Calculated properties

DFT-PBE gives Cu6PtRh (P-6m2) ((10-10) plane strained biaxially by +2%) a density of states within about 0.2 eV of the Fermi energy of 0.561 states/eV per atom, an energy relative to the unstrained structure of 5.053 meV atom⁻¹ and a ⟨σ∥⟩ (tension positive) of 3.271 GPa.
DFT (LDA) gives L12 Pt3Sn (Pm-3m) (pressurized to 12 GPa) a density of states within about 0.2 eV of the Fermi energy of 0.286 states/eV per atom and an avg. Fermi velocity vF of 3.343 10⁵ m/s.
PW91 predicts that rock-salt HfC (Fm-3m) has a density of states within about 0.2 eV of the Fermi energy of 0.142 states/eV per atom.
DFT-PBE gives MoNbV (I4mm) a density of states within about 0.2 eV of the Fermi energy of 1.036 states/eV per atom and an avg. Fermi velocity vF of 4.285 10⁵ m/s.
MS2 gives C2CrTi (R-3m) a density of states within about 0.2 eV of the Fermi energy of 0.462 states/eV per atom and an avg. Fermi velocity vF of 3.092 10⁵ m/s.
DFT-r2SCAN predicts that NaCa (P4/mmm) (on the lattice of SrCa) has a density of states within about 0.2 eV of the Fermi energy of 0.806 states/eV per atom.
DFT (LDA) gives a 2D sheet of AuInSe2 (2L, θ = 180°, Au atop Se) a density of states within about 0.2 eV of the Fermi energy of 0.153 states/eV per atom.
DFT (LDA) predicts that hcp Zn (P63/mmc) (at 5 GPa) has a density of states within about 0.2 eV of the Fermi energy of 0.162 states/eV per atom and an avg. Fermi velocity vF of 14.72 10⁵ m/s.